O$_{6}$SnTeZn in No. 150 | DFT (r2SCAN) | distance to the next valence band 0.00 eV
Ga$_{2}$P$_{6}$Sr$_{5}$ in No. 55 | r2SCAN+rVV10 | distance to the next valence band 0.00 eV
RbNaWS4 in P21/m | r2SCAN+rVV10 | distance to the next valence band 0.01 eV
LaP$_{2}$S$_{7}$Tl$_{2}$ in No. 12 | r2SCAN+rVV10 | distance to the next valence band 0.02 eV
C$_{6}$H$_{12}$O$_{2}$N$_{2}$ in No. 2 | r2SCAN+rVV10 | distance to the next valence band 0.06 eV
Ge in No. 136 | DFT (r2SCAN) | distance to the next valence band 0.00 eV
Rb2KMg2Cl7 in I4/mmm | r2SCAN+rVV10 | distance to the next valence band 0.00 eV
Cl$_{6}$NaSmSr in No. 163 | r2SCAN+rVV10 | distance to the next valence band 0.01 eV
Ni2In-type F$_{2}$Sr | DFT (r2SCAN) | distance to the next valence band 0.44 eV
Cl$_{4}$Ga in No. 12 | r2SCAN+rVV10 | distance to the next valence band 0.21 eV
AlCa$_{2}$FO$_{9}$Si$_{2}$Ti in No. 1 | DFT (r2SCAN) | distance to the next valence band 0.04 eV
LiO$_{6}$SbSc$_{2}$ in No. 146 | DFT (r2SCAN) | distance to the next valence band 0.00 eV
BaO$_{7}$Rb$_{2}$Ta$_{2}$ in No. 139 | DFT (r2SCAN) | distance to the next valence band 0.00 eV
AcNd$_{2}$Rb$_{3}$S$_{6}$ in No. 12 | r2SCAN+rVV10 | distance to the next valence band 0.00 eV
Cl$_{3}$Cs$_{3}$O$_{8}$S$_{2}$Sn$_{2}$ in No. 12 | DFT (r2SCAN) | distance to the next valence band 0.79 eV
ordered Hg$_{0.25}$Cd$_{0.75}$Se in No. 215 | r2SCAN+rVV10 | distance to the next valence band 0.00 eV
C$_{4}$H$_{4}$BaO$_{6}$ in No. 19 | r2SCAN+rVV10 | distance to the next valence band 0.00 eV
BaClLaO$_{2}$ in No. 99 | r2SCAN+rVV10 | distance to the next valence band 0.01 eV
Cl$_{2}$F$_{2}$Sn in No. 2 | r2SCAN+rVV10 | distance to the next valence band 0.01 eV
TmErF₆ in #225 | DFT (r2SCAN) | distance to the next valence band 0.00 eV
ClF$_{2}$In in No. 136 | DFT (r2SCAN) | distance to the next valence band 0.00 eV
cubic perovskite Br$_{3}$CdCs | r2SCAN+rVV10 | distance to the next valence band 0.00 eV
CdMg$_{2}$Se$_{3}$ in No. 9 | r2SCAN+rVV10 | distance to the next valence band 0.00 eV
CaSe$_{4}$ThTl$_{2}$ in No. 10 | r2SCAN+rVV10 | distance to the next valence band 0.74 eV